First-principles data

r2SCAN predicts that TaFeAs [Pnma] has a CIELAB chroma of 1, a CIELAB L* of 77.3, an a* value of 0.00, a color coordinate b* of 1, a minimum plasma energy over polarizations of 1.42 eV and an ω_p,mid/ω_p,max (principal values) of 0.90.